Q: What does r2SCAN meta-GGA give for UPdZn₄ in No. 216 (remark: another spin order may be lower)?
A: The magnetic moment is 3.30 μB per formula unit.

Q: What does r2SCAN meta-GGA give for BaTm₂O₄ in No. 62 (remark: 4f moments left out)?
A: The magnetic moment is 0.00 μB per formula unit.

Q: What does r2SCAN meta-GGA give for BaInAsS in No. 36?
A: The magnetic moment is 0.00 μB per formula unit.

Task: estimate the r2SCAN meta-GGA result for TmPd2In in Fm-3m (remark: 4f moments left out).
Answer: magnetic moment 0.00 μB per formula unit

Task: estimate the r2SCAN meta-GGA result for FeNi2Cu in P4/mmm.
Answer: magnetic moment 4.00 μB per formula unit

Task: estimate the r2SCAN meta-GGA result for TiV₂Ru₅Ge₂ in No. 160 (remark: the magnetic order is undecided).
Answer: magnetic moment 2.0 μB per formula unit

Task: estimate the BLYP result for HgCr2S4 in Fd-3m.
Answer: magnetic moment 6.00 μB per formula unit

Task: estimate the OFR2 result for Ti₈V₃CrIr₄ in No. 221 (remark: another spin order may be lower).
Answer: magnetic moment 6.44 μB per formula unit